SCAN+rVV10 gives AlInN2 (P-4m2) a mixing enthalpy with respect to F-43m AlN and F-43m InN of 61.64 meV atom⁻¹.